Simulation summary

C12H16Cl2CuN4O2 (P-1)
functional: r2SCAN+rVV10 shifted to the HSE06 gap
principal refractive index at 589 nm (17° from a): 1.61
real part of the refractive index at 589 nm with the electric field 33° off the b axis: 1.81
index of refraction at 589 nm for light polarized 34° from the c-axis: 1.87

VBa4N4 (P-1)
functional: r2SCAN shifted to the HSE06 gap
real part of the refractive index at 589 nm with the electric field 48° off the b axis: 2.67
principal refractive index at 589 nm (52° from a): 2.85
index of refraction at 589 nm for light polarized 23° from the c-axis: 2.86

C7H14Cl2N6OS2 (P-1)
functional: r2SCAN+rVV10 shifted to the HSE06 gap
principal refractive index at 589 nm (27° from a): 1.72
real part of the refractive index at 589 nm with the electric field 41° off the b axis: 1.78
index of refraction at 589 nm for light polarized 23° from the c-axis: 2.01

K2InNpBr8 (P2/m)
functional: r2SCAN+rVV10 shifted to the HSE06 gap
principal refractive index at 589 nm (27° from a): 1.78
index of refraction at 589 nm for light polarized 29° from the c-axis: 1.88
real part of the refractive index for E ∥ b at 589 nm: 1.93

Ba3Pb2ThO9 (P-3m1)
functional: r2SCAN shifted to the HSE06 gap
n_⊥c (λ = 589 nm): 2.27
n (E ∥ c, λ = 589 nm): 2.24

Rb2SnSb2Se6 (P-3)
functional: r2SCAN+rVV10 shifted to the HSE06 gap
n_⊥c (λ = 589 nm): 3.26
n (E ∥ c, λ = 589 nm): 2.55

C6H3ClN2O4 (P212121)
functional: r2SCAN+rVV10 shifted to the HSE06 gap
refractive index along the a axis at 589 nm: 1.99
real part of the refractive index for E ∥ b at 589 nm: 1.86
n (E ∥ c, λ = 589 nm): 1.90

SnBeK2F6 (P1)
functional: r2SCAN shifted to the HSE06 gap
real part of the refractive index at 589 nm with the electric field 12° off the b axis: 1.47
refractive index at 589 nm approximately along c*: 1.49
principal refractive index at 589 nm (40° from a): 1.49

BaEuO2H2Cl2 (P3m1)
functional: r2SCAN shifted to the HSE06 gap
n_⊥c (λ = 589 nm): 1.72
n (E ∥ c, λ = 589 nm): 1.71

Pu2CoZnO8 (Cmmm)
functional: r2SCAN+U shifted to the HSE06 gap
refractive index along the a axis at 589 nm: 2.77
real part of the refractive index for E ∥ b at 589 nm: 2.44
n (E ∥ c, λ = 589 nm): 3.34

Sm2CeNa3S6 (C2/m)
functional: r2SCAN shifted to the HSE06 gap
refractive index at 589 nm normal to the ab plane: 2.05
refractive index along the a axis at 589 nm: 2.17
real part of the refractive index for E ∥ b at 589 nm: 2.17

K4As2Se5 (P21/c)
functional: r2SCAN+rVV10 shifted to the HSE06 gap
principal refractive index at 589 nm (16° from a): 2.52
real part of the refractive index for E ∥ b at 589 nm: 2.81
index of refraction at 589 nm for light polarized 16° from the c-axis: 3.62